Q: What does r2SCAN+rVV10 give for C$_{8}$H$_{8}$BrNO$_{4}$S (P$\bar{1}$)?
A: The electrons per atom (filled shells, C 2p) is 2.7, the band centre from the valence band top (filled shells, C 2p) is -4.80 eV, the electrons per atom (filled shells, H 1s) is 0.6, the band centre from the valence band top (filled shells, H 1s) is -5.95 eV, the electrons per atom (filled shells, O 2p) is 4.7 and the band centre from the valence band top (filled shells, O 2p) is -3.70 eV.

Task: estimate the r²SCAN result for ZrMn$_{4}$As$_{2}$ (P4$_{2}$/mnm).
Answer: plasma frequency 2.13 eV, rms Fermi velocity 1.87 ×10⁵ m/s, resistivity times mean free path 22.7 ×10⁻¹⁶ Ω m², lowest plasma frequency 1.96 eV, highest plasma frequency 2.21 eV and resistivity times mean free path along best axis 20.8 ×10⁻¹⁶ Ω m²